First-principles data

[r2SCAN] Cu₄Si₄Y₃ (space group Immm, No. 71): free-carrier plasma energy without interband screening = 3.73 eV, smallest principal Drude plasma energy ħω_p = 3.17 eV, lowest plasmon excitation energy = 15.56 eV, plasmonic quality factor −ε1/ε2 at 633 nm = 0.07, αs (opaque sample) = 47 %, VLT (10 nm film) = 42 %